According to r2SCAN+U ΔSCF, scaled to measurement, K6Li4Ba5Mg5H30 [R-3m] has an estimated lowest 4f→5d absorption energy of Ce³⁺ of 1.98 eV.